{"formula": "Nd3S2Br5", "sg": "Pnma", "xc": "r2SCAN+rVV10", "Nd 5d PDOS per atom integrated over occupied states": 1.7, "S 3p PDOS per atom integrated over occupied states": 4.7, "normalized first moment of the occupied S 3p projected density of states about the VBM [eV]": -1.29, "Br 4p PDOS per atom integrated over occupied states": 5.4, "normalized first moment of the occupied Br 4p projected density of states about the VBM [eV]": -2.09}
{"formula": "NpScK2S4", "sg": "P2/m", "xc": "r2SCAN+rVV10", "S 3p PDOS per atom integrated over occupied states": 4.9, "normalized first moment of the occupied S 3p projected density of states about the VBM [eV]": -3.68}
{"formula": "CuAgF4", "sg": "C2/c", "xc": "r2SCAN+U", "Ag 4d PDOS per atom integrated over occupied states": 9.3, "normalized first moment of the occupied Ag 4d projected density of states about the VBM [eV]": -1.99, "Cu 3d PDOS per atom integrated over occupied states": 9.1, "normalized first moment of the occupied Cu 3d projected density of states about the VBM [eV]": -2.97, "F 2p PDOS per atom integrated over occupied states": 5.7, "normalized first moment of the occupied F 2p projected density of states about the VBM [eV]": -3.10}
{"formula": "Os4Sr11O24", "sg": "I4_1/a", "xc": "r²SCAN", "Os 5d PDOS per atom integrated over occupied states": 4.9, "normalized first moment of the occupied Os 5d projected density of states about the VBM [eV]": -5.83, "O 2p PDOS per atom integrated over occupied states": 5.0, "normalized first moment of the occupied O 2p projected density of states about the VBM [eV]": -3.33}
{"formula": "PtIrMoV", "sg": "Pmmm", "xc": "r²SCAN", "V 3d PDOS per atom integrated over occupied states": 3.8, "occupied V 3d band centre relative to EF [eV]": -2.02, "Mo 4d PDOS per atom integrated over occupied states": 5.3, "occupied Mo 4d band centre relative to EF [eV]": -2.92, "Ir 5d PDOS per atom integrated over occupied states": 7.9, "occupied Ir 5d band centre relative to EF [eV]": -3.55}
{"formula": "Na3Gd(CO3)3", "sg": "Ama2", "xc": "r²SCAN", "O 2p PDOS per atom integrated over occupied states": 4.8, "normalized first moment of the occupied O 2p projected density of states about the VBM [eV]": -3.03}
{"formula": "CrBF5", "sg": "C2/c", "xc": "r2SCAN+U", "Cr 3d PDOS per atom integrated over occupied states": 4.3, "normalized first moment of the occupied Cr 3d projected density of states about the VBM [eV]": -1.38, "B 2p PDOS per atom integrated over occupied states": 0.8, "normalized first moment of the occupied B 2p projected density of states about the VBM [eV]": -9.18, "F 2p PDOS per atom integrated over occupied states": 5.6, "normalized first moment of the occupied F 2p projected density of states about the VBM [eV]": -6.57}
{"formula": "PtPdS2", "sg": "Pmna", "xc": "r²SCAN", "Pd 4d PDOS per atom integrated over occupied states": 8.9, "normalized first moment of the occupied Pd 4d projected density of states about the VBM [eV]": -2.74, "Pt 5d PDOS per atom integrated over occupied states": 8.7, "normalized first moment of the occupied Pt 5d projected density of states about the VBM [eV]": -2.78, "S 3p PDOS per atom integrated over occupied states": 4.4, "normalized first moment of the occupied S 3p projected density of states about the VBM [eV]": -4.27}
{"formula": "Sc4SiSb", "sg": "C2/c", "xc": "r²SCAN", "Sb 5p PDOS per atom integrated over occupied states": 4.0, "occupied Sb 5p band centre relative to EF [eV]": -3.40}
{"formula": "Ta2LaBa3O9", "sg": "P-3m1", "xc": "r²SCAN", "Ba 5p PDOS per atom integrated over occupied states": 5.9, "occupied Ba 5p band centre relative to EF [eV]": -14.93, "La 5d PDOS per atom integrated over occupied states": 1.4, "occupied La 5d band centre relative to EF [eV]": -5.84, "La 4f PDOS per atom integrated over occupied states": 0.3, "occupied La 4f band centre relative to EF [eV]": -5.31}
{"formula": "strontium yttrium niobate", "sg": "C2/m", "xc": "r²SCAN", "Y 4d PDOS per atom integrated over occupied states": 1.3, "normalized first moment of the occupied Y 4d projected density of states about the VBM [eV]": -2.18, "Nb 4d PDOS per atom integrated over occupied states": 2.5, "normalized first moment of the occupied Nb 4d projected density of states about the VBM [eV]": -3.16, "O 2p PDOS per atom integrated over occupied states": 5.0, "normalized first moment of the occupied O 2p projected density of states about the VBM [eV]": -1.55}
{"formula": "CoFeHf2", "sg": "P4/mmm", "xc": "r²SCAN", "Hf 5d PDOS per atom integrated over occupied states": 3.1, "occupied Hf 5d band centre relative to EF [eV]": -2.41, "Fe 3d PDOS per atom integrated over occupied states": 6.9, "occupied Fe 3d band centre relative to EF [eV]": -1.54, "Co 3d PDOS per atom integrated over occupied states": 7.8, "occupied Co 3d band centre relative to EF [eV]": -2.27}
{"formula": "Fr2IF", "sg": "P4/nmm", "xc": "r2SCAN+rVV10", "I 5p PDOS per atom integrated over occupied states": 5.7, "normalized first moment of the occupied I 5p projected density of states about the VBM [eV]": -0.21, "F 2p PDOS per atom integrated over occupied states": 5.8, "normalized first moment of the occupied F 2p projected density of states about the VBM [eV]": -1.13}
{"formula": "AlGaCa3", "sg": "Cmcm", "xc": "r²SCAN", "Ga 4s PDOS per atom integrated over occupied states": 1.6, "occupied Ga 4s band centre relative to EF [eV]": -5.85, "Ga 4p PDOS per atom integrated over occupied states": 2.9, "occupied Ga 4p band centre relative to EF [eV]": -1.49, "Al 3p PDOS per atom integrated over occupied states": 2.9, "occupied Al 3p band centre relative to EF [eV]": -1.43}
{"formula": "Bi6O7Cl3F", "sg": "Pnma", "xc": "r²SCAN", "Cl 3p PDOS per atom integrated over occupied states": 5.6, "normalized first moment of the occupied Cl 3p projected density of states about the VBM [eV]": -1.80, "F 2p PDOS per atom integrated over occupied states": 5.6, "normalized first moment of the occupied F 2p projected density of states about the VBM [eV]": -3.63}
{"formula": "InAu3Ag4", "sg": "C2/m", "xc": "r²SCAN", "Ag 4d PDOS per atom integrated over occupied states": 9.9, "occupied Ag 4d band centre relative to EF [eV]": -4.87, "Au 5d PDOS per atom integrated over occupied states": 9.8, "occupied Au 5d band centre relative to EF [eV]": -4.46, "In 5s PDOS per atom integrated over occupied states": 1.3, "occupied In 5s band centre relative to EF [eV]": -6.19}